We ran r2SCAN with HSE06 band edges on N replacing O in silicon(IV) oxide (I-42d, tetragonal) (at the chemical potential limit most favorable to the defect) and found that its formation energy ΔEf with the Fermi level at the center of the bandgap is 2.58 eV.
We ran r2SCAN with HSE06 band edges on a vacant Ge site in NbRhGe (F-43m, cubic) (at the chemical potential limit most favorable to the defect) (remark: further charges may be stable) and found that its formation energy ΔEf with the Fermi level at the center of the bandgap is 3.44 eV.
We ran r2SCAN with HSE06 band edges on interstitial S in NaBS2 (R-3c) (in the growth that favours it most) and found that its formation energy ΔEf with the Fermi level at the center of the bandgap is 0.84 eV.
We ran r2SCAN with HSE06 band edges on interstitial Sr in SrV2O6 (C2/m) (in the growth that favours it most) (remark: further charges may be stable; The perfect crystal gains by a distortion that a defect or a carrier set off in another calculation, so it is probably unstable at 0 K, and these numbers are for the undistorted form) and found that its formation energy ΔEf with the Fermi level at the center of the bandgap is 2.09 eV.
When As on Si's site in 15R-SiC (R3m) (site 3a at 0 0 0.27, in the growth that favours it most) is calculated with r2SCAN with HSE06 band edges, the formation energy ΔEf with the Fermi level at the center of the bandgap is 1.52 eV.
When Bi vacancy in rhombohedral BiAlO3 (R3c) (in the growth that favours it most) is calculated with r2SCAN with HSE06 band edges, the formation energy ΔEf with the Fermi level at the center of the bandgap is 1.35 eV.
When interstitial H in BaPtCl6 (C2/c) (in the growth that favours it most) is calculated with r2SCAN+rVV10 with HSE06 band edges, the formation energy ΔEf with the Fermi level at the center of the bandgap is 0.57 eV.
When H in an interstitial position in AgCuInGaTe4 (I-4, tetragonal) (at the chemical potential limit most favorable to the defect) is calculated with r2SCAN+rVV10 with HSE06 band edges, the formation energy ΔEf with the Fermi level at the center of the bandgap is 1.88 eV.
We ran r2SCAN+rVV10 with HSE06 band edges on F on Se's site in HgZn3Se4 (Pmn21) (site 4b at 0.24 0.66 0.36, in the growth that favours it most) and found that its formation energy ΔEf with the Fermi level at the center of the bandgap is 1.30 eV.
We ran r2SCAN+rVV10 with HSE06 band edges on N replacing Sb in trimagnesium diantimonide (P-3m1, trigonal) (at the chemical potential limit most favorable to the defect) and found that its formation energy ΔEf with the Fermi level at the center of the bandgap is 1.61 eV.
When F replacing O in Bi3InO6 (R-3, rhombohedral) (Wyckoff site 18f, x = 0.06, y = 0.2, z = 0.39, optimal growth conditions for forming this defect) is calculated with r2SCAN with HSE06 band edges, the formation energy ΔEf with the Fermi level at the center of the bandgap is 0.05 eV.
When B on the Al site in Cu2AlBSe4 (I-4, tetragonal) (at the chemical potential limit most favorable to the defect) is calculated with r2SCAN with HSE06 band edges, the formation energy ΔEf with the Fermi level at the center of the bandgap is 0.46 eV.
When N replacing O in Sr6CaHf(BO3)6 (R-3, rhombohedral) (Wyckoff site 18f, x = 0.04, y = 0.16, z = 0.38, optimal growth conditions for forming this defect) is calculated with r2SCAN with HSE06 band edges, the formation energy ΔEf with the Fermi level at the center of the bandgap is 1.62 eV.
We ran r2SCAN with HSE06 band edges on a P interstitial in Ga4As3P (P-43m, cubic) (at the chemical potential limit most favorable to the defect) and found that its formation energy ΔEf with the Fermi level at the center of the bandgap is 3.44 eV.
We ran r2SCAN+rVV10 with HSE06 band edges on a Ca interstitial in Ca5Bi3F (I4/mcm, tetragonal) (at the chemical potential limit most favorable to the defect) (remark: further charges may be stable) and found that its formation energy ΔEf with the Fermi level at the center of the bandgap is 3.19 eV.
When Ni on V's site in BaV8O21 (P-1) (site 2i at 0.46 0.18 0.08, in the growth that favours it most) is calculated with r2SCAN with HSE06 band edges (remark: further charges may be stable), the formation energy ΔEf with the Fermi level at the center of the bandgap is 3.25 eV.
We ran r2SCAN with HSE06 band edges on Li on Mg's site in MgZnO2 (Pmc21) (in the growth that favours it most) (remark: further charges may be stable) and found that its formation energy ΔEf with the Fermi level at the center of the bandgap is 0.70 eV.
When C on O's site in ScAlCO (P63mc) (in the growth that favours it most) is calculated with r2SCAN with HSE06 band edges (remark: further charges may be stable), the formation energy ΔEf with the Fermi level at the center of the bandgap is 2.54 eV.
When C replacing O in yttrium oxide fluoride (P2_1/c, monoclinic) (at the chemical potential limit most favorable to the defect) is calculated with r2SCAN with HSE06 band edges (remark: further charges may be stable), the formation energy ΔEf with the Fermi level at the center of the bandgap is 4.01 eV.
When N in an interstitial position in monoclinic gallium sesquioxide (at the chemical potential limit most favorable to the defect) is calculated with r2SCAN with HSE06 band edges (remark: further charges may be stable), the formation energy ΔEf with the Fermi level at the center of the bandgap is 5.64 eV.
We ran r2SCAN with HSE06 band edges on Zr replacing Sc in scandium carbodiimide (R-3c, rhombohedral) (in equilibrium with the host's decomposition products) (remark: further charges may be stable) and found that its formation energy ΔEf with the Fermi level at the center of the bandgap is 0.48 eV.
When interstitial H in SrHfO3 (Pnma) (in the growth that favours it most) is calculated with r2SCAN with HSE06 band edges, the formation energy ΔEf with the Fermi level at the center of the bandgap is 1.23 eV.
When Pb replacing In in indium monophosphide (at the chemical potential limit most favorable to the defect) is calculated with r2SCAN+rVV10 with HSE06 band edges (remark: further charges may be stable), the formation energy ΔEf with the Fermi level at the center of the bandgap is 0.67 eV.
We ran r2SCAN+rVV10 with HSE06 band edges on Mg on the In site in Mg2In2Se5 (P-3m1, trigonal) (at the chemical potential limit most favorable to the defect) and found that its formation energy ΔEf with the Fermi level at the center of the bandgap is 0.34 eV.
When Br replacing Se in CuP2Se (Pbca, orthorhombic) (at the chemical potential limit most favorable to the defect) is calculated with r2SCAN+rVV10 with HSE06 band edges (remark: further charges may be stable), the formation energy ΔEf with the Fermi level at the center of the bandgap is 1.34 eV.
We ran r2SCAN+rVV10 with HSE06 band edges on a vacant N site in C7H6Cl2N4 (P2_1/c, monoclinic) (Wyckoff position 4e at (0.23, 0.74, 0.64), chemical potentials fixed by the host's decomposition products) and found that its formation energy ΔEf with the Fermi level at the center of the bandgap is 0.60 eV.
We ran r2SCAN with HSE06 band edges on a vacant O site in ZnGa3ON3 (P1, triclinic) (Wyckoff position 1a at (0.48, 0.48, 0.7), chemical potentials set by the host's decomposition phases) (remark: further charges may be stable) and found that its formation energy ΔEf with the Fermi level at the center of the bandgap is 1.55 eV.
When Cu in an interstitial position in B-ditantalum pentoxide (C2/c, monoclinic) (at the chemical potential limit most favorable to the defect) is calculated with r2SCAN with HSE06 band edges (remark: further charges may be stable), the formation energy ΔEf with the Fermi level at the center of the bandgap is 0.36 eV.
When N replacing Se in Ba2SiSe4 (P2_1/m, monoclinic) (defect at 4f (0.01, 0.51, 0.28), synthesis conditions under which it forms most readily) is calculated with r2SCAN+rVV10 with HSE06 band edges (remark: further charges may be stable), the formation energy ΔEf with the Fermi level at the center of the bandgap is 2.46 eV.
When Ti on Sn's site in ilmenite-type TiSnO3 (R-3) (in the growth that favours it most) is calculated with r2SCAN+rVV10 with HSE06 band edges (remark: further charges may be stable), the formation energy ΔEf with the Fermi level at the center of the bandgap is 2.15 eV.
When O vacancy in Sc2O2S (P63/mmc) (in the growth that favours it most) is calculated with r2SCAN with HSE06 band edges (remark: further charges may be stable), the formation energy ΔEf with the Fermi level at the center of the bandgap is 0.22 eV.
When C replacing Sb in Ga3AlSb4 (P-43m, cubic) (at the chemical potential limit most favorable to the defect) is calculated with r2SCAN+rVV10 with HSE06 band edges, the formation energy ΔEf with the Fermi level at the center of the bandgap is 2.03 eV.